DFT results

- trigonal Nb2YbBa3O9 (P-3m1, No. 164): HSE06 calculated bandgap energy 0.52 eV
- tetragonal Al2InLa5 (I4/mcm, No. 140): r2SCAN calculated bandgap energy 0.00 eV
- cubic In7Ca (Fm-3m, No. 225): r2SCAN calculated bandgap energy 0.00 eV
- orthorhombic MgSi2Se5 (Pmma, No. 51): r2SCAN+rVV10 calculated bandgap energy 1.39 eV